Calculated properties

Calculations on GaZrBr7 (Pc) with r2SCAN+rVV10 yield a field gradient Vzz (Ga) of -4.92 ×10²¹ V/m², a field gradient's asymmetry (Ga) of 0.55, a quadrupole coupling size (Ga) of 20.3 MHz, a highest NQR line (Ga) of 10.7 MHz, a field gradient Vzz (Zr) of 4.92 ×10²¹ V/m² and a field gradient's asymmetry (Zr) of 0.49.
With r2SCAN, we obtain for tetragonal Hf7Bi (No. 139) a mean Bader basin volume (Hf) of 21.4 Å³ and a mean Bader basin volume (Bi) of 31.3 Å³.